Formula	Symmetry	Functional	Result
LaCuNb2O7Cl	Pbam	r2SCAN	CBM effective mass 2.30 mₑ
LiEuBr₄	I4₁/a, no. 88	r2SCAN+rVV10	average Bader volume of Li 3.9 Å^3; average Bader volume of Eu 18.2 Å^3; average Bader volume of Br 36.1 Å^3